- tetragonal praseodymium neodymium nitride PrNd4N5 [I4]: HSE06 (remark: 4f levels left out) theoretical least direct gap 0.71 eV
- Cu3TaSe4 (100) on top of Si (100): r²SCAN+rVV10 shortest distance across 2.42 Å
- tetragonal strontium zirconium silicide SrZrSi [P4/nmm]: r2SCAN energy of formation -0.46 eV per atom
- NbSi2 on CdS(10-10): r2SCAN interface energy 1.51 J/m²
- Cr4MnAl [P4/mmm]: r2SCAN site moments (Mn) 3.65 μB, site moments (Al) -0.08 μB
- tetragonal Sc2Ga8Al intermetallic [P4/mmm]: r2SCAN mean Bader charge (Sc) 1.41 e, mean Bader charge (Ga) -0.51 e, mean Bader charge (Al) 1.26 e
- Cr4Mn [C2/m]: r2SCAN shear modulus 47.4 GPa, Young's modulus 121 GPa, Poisson ratio 0.28, density 6.48 g/cm³, hydrostatic bulk modulus 89.3 GPa, universal anisotropy index 9.1
- rhombohedral lithium chromium oxide Li2CrO4 [R-3], conduction-band electrons: HSE06 + spin-orbit coupling (remark: The electrons are so heavy that they may hop rather than move in bands, which the calculation assumes) highest power factor over relaxation time (300 K) 3.6 ×10¹⁰ W/(m K² s), highest power factor over relaxation time (600 K) 3.3 ×10¹⁰ W/(m K² s), highest power factor over relaxation time (900 K) 2.9 ×10¹⁰ W/(m K² s)
- triclinic palladium boride Pd13B2(100) surface [P-1]: RPBE surface energy 1.25 J/m²
- monoclinic calcium copper rhodium oxide Ca2CuRh3O8 [Cm]: r2SCAN distance to the next valence band of its spin 0.02 eV
- tetragonal ordered KLiSe0.5S0.5 [P4mm]: r2SCAN field gradient Vzz (Li) 0.066 ×10²¹ V/m², field gradient's asymmetry (Li) 0.93, quadrupole coupling size (Li) 0.064 MHz, highest NQR line (Li) 0.036 MHz, field gradient Vzz (Se) 2.88 ×10²¹ V/m², field gradient's asymmetry (Se) 0.00
- tetragonal VCo3Al2 intermetallic [P4/mmm], uniaxial [001] strain of +2.4%: PET-OMat-S (machine-learned potential) lowest optical phonon at the zone centre (negative if imaginary) 144.5 cm⁻¹